Computed values

* amorphous Al55B37Zr8 oxide: r2SCAN+rVV10 (remark: a learned potential made the glass) material density 2.988 g/cm3, Young's modulus of elasticity 116.494 GPa, mean coordination of the cations 4.238, average bond length 1.737 Å, ΔE_f -2.987 eV per atom
* rhombohedral Na4TlIn3O8 (#166), at T = 300 K: r2SCAN 100 × F_cubic/F_harmonic at classical thermal displacements 18, 100 × τ_4ph⁻¹/τ_total⁻¹ for heat-carrying modes 6
* orthorhombic AlOCl (#29): r2SCAN+rVV10 zz component of the Al electric-field-gradient tensor in its principal axis system -1.99 ×10²¹ V/m², EFG asymmetry parameter η at the Al site 0.32, abs(C_Q) for Al 7.07 MHz, highest Al NQR frequency 2.08 MHz, zz component of the O electric-field-gradient tensor in its principal axis system -5.68 ×10²¹ V/m², EFG asymmetry parameter η at the O site 0.08
* hexagonal Co3TiO8 (#186): r2SCAN+U in-plane electron effective mass m*_ab 39 m₀, electron m* (∥ c) 17 m₀
* C8H16Ba2O14 (P-1): r2SCAN+rVV10 effective hole mass 2° away from the [101] direction 2.4 m₀, effective hole mass 22° away from the [10−1] direction 5.9 m₀
* hexagonal Ti6IrBi2 (#189): r2SCAN net magnetization 0.00 μB per atom
* rhombohedral Sr2NF (#160): r2SCAN shifted to the HSE06 gap static index of refraction (electronic only) 2.08, electronic contribution to the dielectric constant 4.34, 589 nm refractive index 2.23, zero-frequency electronic birefringence Δn(0) 0.059, 589 nm birefringence 0.108, absorption threshold for vertical transitions at α = 1 μm⁻¹ 2.59 eV
* WO3 (P212121): r2SCAN+U D_calc 5.71 g/cm3, energy above the convex hull of competing phases 25 meV per atom [experimental value: WO3 (P21/c): density = 7.16 g/cm³ (specific gravity)]
* tetragonal Sc4Co3Ga16 (#123): r2SCAN number of 3d electrons per scandium atom in filled states 2.0, normalized first moment of the occupied Sc 3d projected density of states about E_F -2.33 eV, number of 3d electrons per cobalt atom in filled states 8.0, normalized first moment of the occupied Co 3d projected density of states about E_F -1.81 eV, number of 4s electrons per gallium atom in filled states 1.1, normalized first moment of the occupied Ga 4s projected density of states about E_F -6.74 eV
* tetragonal Fe3Pt2 (#123): r2SCAN normalized volume derivative of the magnetic moment, (V/M)(dM/dV) 0.39, bulk modulus (K) 208 GPa
* tetragonal SrCaRu2Al2B (#107): r2SCAN bulk modulus B 62 GPa
* hexagonal Co3Si (#194): HSE06 V/N 10.0 Å^3/atom
* monoclinic Na3BiCl6 (#5): HSE06 calculated smallest direct gap 4.99 eV, calculated band gap with SOC 3.91 eV, calculated SOC-corrected minimum direct gap 3.95 eV
* Sc3AlC4 (Immm): r2SCAN with the coupling to phonons γ (r2SCAN, with SOC correction if any) 5.02 mJ/(mol K²)
* tetragonal CaCuSi3 (#107): r2SCAN ε_1 at 633 nm 4.5, imaginary dielectric function ε_2(633 nm) 24
* monoclinic C12H10Co2O11S2 (#15): r2SCAN+rVV10 shifted to the HSE06 gap static index of refraction (electronic only) 1.81, electronic contribution to the dielectric constant 3.26, 589 nm refractive index 1.85, zero-frequency electronic birefringence Δn(0) 0.326, 589 nm birefringence 0.376, Abbe coefficient 22
* orthorhombic BaLaAuTeSe2 (#63), V_Ba defect: r2SCAN+rVV10 with HSE06 band edges (0/1−) CTL above the VBM 0.03 eV, (0/1−) CTL below the CBM 1.74 eV, (1−/2−) CTL above the VBM 0.11 eV, (1−/2−) CTL below the CBM 1.65 eV
* tetragonal Ba2Au3ZnGe4 (#115): r2SCAN elastic constant C11 108 GPa, elastic constant C12 46.4 GPa, elastic constant C13 58.8 GPa, elastic constant C33 106 GPa, elastic constant C44 37.9 GPa, elastic constant C66 28.9 GPa
* wurtzite GaN (P63mc), B on Ga's site: HSE06 (remark: shallow levels aren't counted) q_max (most positive stable charge) 1 e, minimum stable defect charge q 0 e
* tetragonal Rh2UO6 (#136): r2SCAN shifted to the HSE06 gap refractive index at 589 nm (E ⊥ c) 3.14, RI at 589 nm (along c) 3.13
* P63/mmc Zr(10-11) on I4/mmm Gd2BiO2(103), fit 2: r2SCAN+rVV10 W_sep 2.27 J m⁻², smallest cross-interface atomic separation 2.04 Å, contact potential difference -0.0522 eV
* tetragonal BaZnSb2 (#129): r2SCAN+rVV10 D_calc 6.23 g/cm3 [experimental value: BaZnSb2 (SrZnBi2 type, I4/mmm): density = 6.12 g/cm³ (single crystal, X-ray density, X-ray diffraction)]
* monoclinic Ca2Au2In3 (#12): r2SCAN ε″ (interband, 3 eV) 8.6, ε″ (interband, 5 eV) 4.8
* MnHfO3 (R-3), at 600 K: r2SCAN+U heat-carrier mean free path (median) 26 nm, κ-weighted median phonon speed 2.7 km s⁻¹, thermal-conductivity-weighted median phonon lifetime 7.2 ps